* Cs2BeHfS4 (Fddd): r2SCAN+rVV10 electron mass (along a) 0.71 m_e, electron mass (along b) 0.75 m_e, electron mass (along c) 1.7 m_e
* RbAgPtF<sub>6</sub> (P312, No. 149): DFT-r2SCAN electron mass (in the ab plane) 9.4 m_e, electron mass (along c) 11 m_e